Simulation summary

PET-OMat-S (machine-learned potential) gives Ni₂Cu₂Al in I4/mmm (+2% biaxial strain in the (001) plane) a lowest zone-center optical phonon frequency (negative if imaginary) of 156.7 cm⁻¹.
r2SCAN+rVV10 shifted to the HSE06 gap predicts that ZnIn₂Cl₂F₂ in C2/m has a calculated offset of the absorption onset above the band gap of 0.12 eV, an energy at which direct absorption first reaches 10 per micrometre of 2.89 eV, an α_dir(589 nm) of 0.00 per μm and an ideal solar cell efficiency for a 0.5 μm thick absorber with direct absorption only of 15.6 %.
DFT (r2SCAN) gives WMo in Cmmm an unscreened intraband plasma energy of 7.94 eV, a smallest principal Drude plasma energy ħω_p of 7.88 eV, a lowest plasmon frequency of 10.78 eV, a solar absorptance α_s (opaque) of 36 %, a visible light transmittance of a 10 nm film of 15 % and a hyperbolic bandwidth of 0.00 eV.
DFT (r2SCAN) gives VPd6Pt2 in Fmmm a Drude plasma energy ħΩ_p of 4.62 eV, a v_F,rms of 3.51 ×10⁵ m/s, a ρλ of 9.53 ×10⁻¹⁶ Ω m², a min. plasma freq. of 4.46 eV, a largest principal value of ω_p of 4.91 eV and a ρ × λ (best axis) of 8.51 ×10⁻¹⁶ Ω m².
r2SCAN with the coupling to phonons gives Mo₄TcSi₃ in I4/mcm (spin-orbit: if heavy) a Sommerfeld coefficient γ (r2SCAN, SOC-corrected where applicable) of 21.67 mJ/(mol K²).
DFT (r2SCAN) gives Hf₂MnRh in P4/mmm a volume per atom of 16.3 Å³/atom.
DFT (r2SCAN) predicts that BaRh₂(P₂O₇)₂(0 1 0) surface in P1̄ (a half layer of Ba termination above O) has a γ_surf of 0.83 J/m2.
DFT (r2SCAN) gives Sc₆C₂Sb₃ in I4/mmm a CIELAB lightness L* of 69, an a* coordinate in CIELAB color space of 1, a CIE 1976 b* coordinate of -3 and a C* value in CIELAB color space of 3.
DFT (r2SCAN) gives HfNbZnIn in P4mm a density of 10.12 g/cm^3, an average distance from each atom to its closest neighbor of 2.859 Å, an a-axis length of 2.967 Å, a lattice parameter c of 8.412 Å and a ⟨d_NN⟩ (Nb site, 12-fold coordination) of 2.948 Å.
r2SCAN+rVV10 predicts that C6H6Au2N4Sn in C2/c has a shear elastic modulus of 7.4 GPa, a modulus of elasticity of 19.6 GPa, a ν of 0.32, a density of 3.73 g/cm^3, a bulk modulus B of 10.7 GPa and an elastic anisotropy index Aᵁ of 7.9.
HSE06 with spin–orbit coupling gives In0.625Ga0.375P0.4375Sb0.5625/In0.6875Al0.3125P0.1875Sb0.8125 on Al0.75Ga0.25Sb(001) an electron barrier from In₀.₆₂₅Ga₀.₃₇₅P₀.₄₃₇₅Sb₀.₅₆₂₅ into In₀.₆₈₇₅Al₀.₃₁₂₅P₀.₁₈₇₅Sb₀.₈₁₂₅ of 0.392 eV, a hole barrier from In₀.₆₂₅Ga₀.₃₇₅P₀.₄₃₇₅Sb₀.₅₆₂₅ into In₀.₆₈₇₅Al₀.₃₁₂₅P₀.₁₈₇₅Sb₀.₈₁₂₅ of -0.132 eV, a calculated band gap E_g of In₀.₆₂₅Ga₀.₃₇₅P₀.₄₃₇₅Sb₀.₅₆₂₅ of 0.437 eV and a calculated band gap E_g of In₀.₆₈₇₅Al₀.₃₁₂₅P₀.₁₈₇₅Sb₀.₈₁₂₅ of 0.698 eV.
r2SCAN+rVV10 predicts that KSc5Po8 in C2/m has a mean K Bader volume of 26.6 Å3, a mean Sc Bader volume of 12.5 Å3 and a mean Po Bader volume of 47.4 Å3.
DFT (r2SCAN) predicts that CaRu₄Ge₆ in I4̄2m has a solar absorptance α_s (opaque) of 54 %, a visible light transmittance of a 10 nm film of 28 %, a hyperbolic bandwidth of 0.00 eV and an absorptive part ε_2 of the interband dielectric function averaged from 800 to 2500 nm of 23.
r2SCAN+rVV10 with HSE06 band edges gives V_S in Sr₃TeS₂ in Immm (in the growth that favours it most) (remark: further charges may be stable) a formation energy with the Fermi level at midgap of -0.55 eV.
DFT (r2SCAN) gives UMo₆S₈ in R3̄ an average QTAIM charge of U of 2.06 e, an average QTAIM charge of Mo of 0.97 e and an average QTAIM charge of S of -0.99 e.
r2SCAN with HSE06 band edges predicts that Mg vacancy in CaMgGe2O6 in C2/c (remark: further charges may be stable) has an unpaired-spin count for q = +3 of 1, an unpaired-spin count for q = +2 of 2, an unpaired-spin count for q = -1 of 1 and an unpaired-spin count for q = -2 of 0.00.
r2SCAN+rVV10 gives CsRb(O₂)Cl in Cm a ΔE_f of -1.50 eV per atom.
DFT (r2SCAN) predicts that MnNi6Zn5 in Cmmm has a mean Mn Bader volume of 10.6 Å3, a mean Ni Bader volume of 12.2 Å3 and a mean Zn Bader volume of 11.2 Å3.
DFT (r2SCAN) predicts that CaHfIr₂Al in I4̄m2 has a V_zz at the Ca nucleus of 2.62 ×10²¹ V/m², a quadrupole asymmetry parameter for calcium of 0.00, a Ca NQCC (absolute value) of 2.59 MHz, a position of the highest-frequency peak in the calcium NQR spectrum of 0.555 MHz and a quadrupole asymmetry parameter for hafnium of 0.00.
r2SCAN+rVV10 predicts that C₁₀H₁₈N₂O₃ in P2₁ has a b-axis hole mass m_h,b of 3.3 m_e and a m_h* at 9° from [101̄] of 25 m_e.
DFT (r2SCAN) gives Pt4GeTe5 in R-3m (+1.2% biaxial strain in the (11-20) plane) a lattice parameter c of 48.78 Å, a density of 11.11 g/cm^3, an average distance from each atom to its closest neighbor of 2.777 Å, a shortest Te–neighbor distance in the first coordination shell of 2.741 Å, a longest Te–neighbour distance in the first coordination sphere of 2.960 Å and an ε_zz (z normal to the (112̄0) plane) of -1.107 %.
r2SCAN+rVV10 gives Fm-3m YP(100) on Fm-3m HfN(100) an interfacial work of separation of 1.34 J/m2, a shortest nearest-neighbour distance across the interface of 2.69 Å and a work function of YP minus that of HfN of 1.91 eV.
hybrid DFT (HSE06) predicts that LuVO₃ perovskite has a calculated energy gap of 2.44 eV.
HSE06 with spin–orbit coupling predicts that holes in Ba4SnF10 in I4/m (remark: The holes are so heavy that they may hop rather than move in bands, which the calculation assumes) has a peak τ-scaled power factor σS²/τ at 300 K of 8.4 ×10¹⁰ W/(m K² s), a peak τ-scaled power factor σS²/τ at 600 K of 8.0 ×10¹⁰ W/(m K² s) and a peak τ-scaled power factor σS²/τ at 900 K of 6.7 ×10¹⁰ W/(m K² s).
r2SCAN with HSE06 band edges gives Sb_Ge in ZrGe₂O₆ in C2/c a charge-state transition level (1+/1-) referenced to the VBM of 3.38 eV and a charge-state transition level (1+/1-) under the CBM of 2.67 eV.
DFT (r2SCAN) gives CaCu8As4 in I4/m an ε″ (interband, 0.5 eV) of 48, an ε″ (interband, 0.75 eV) of 18, an ε″ (interband, 1 eV) of 13, an ε″ (interband, 1.25 eV) of 15, an ε″ (interband, 1.5 eV) of 16 and an ε″ (interband, 2 eV) of 17.
DFT (r2SCAN) predicts that MgZr₂ in R3̄m has a Drude plasma energy ħΩ_p of 3.44 eV, a v_F,rms of 4.90 ×10⁵ m/s, a ρλ of 20.6 ×10⁻¹⁶ Ω m², a min. plasma freq. of 1.60 eV, a largest principal value of ω_p of 4.06 eV and a ρ × λ (best axis) of 14.8 ×10⁻¹⁶ Ω m².
DFT (r2SCAN) gives WRh2Zn2 in Cmmm a d_NN(Rh–Zn) of 2.62 Å and a d_NN(W–Rh) of 2.69 Å.
r2SCAN+rVV10 predicts that KPb₅ScO₁₂ in Pnma has a shear elastic modulus of 40 GPa and a modulus of elasticity of 104 GPa.
r2SCAN+U gives CrZrTaO₆ in P4₂nm an ω_max of 830 cm⁻¹, a phonon band center of 379 cm⁻¹, a Θ_D from the first moment of the phonon DOS of 726 K, a widest gap in the phonon density of states of 36 cm⁻¹, an energy of zero-point lattice vibrations of 70.4 meV atom⁻¹ and a heat capacity per unit mass at constant volume and 298 K of 0.399 J g⁻¹ K⁻¹.
DFT (r2SCAN) predicts that Ca2Cu3Al5 in Ibam has a C_abs/V of a small sphere in water (400–700 nm) of 23 μm²/μm³ and a C_abs/V of a small sphere in water (700–1350 nm) of 4.6 μm²/μm³.
DFT (r2SCAN) predicts that FeRhCu in P4/nmm has an ε″ (interband, 0.5 eV) of 35, an ε″ (interband, 0.75 eV) of 26, an ε″ (interband, 1 eV) of 33, an ε″ (interband, 1.25 eV) of 39, an ε″ (interband, 1.5 eV) of 42 and an ε″ (interband, 2 eV) of 27.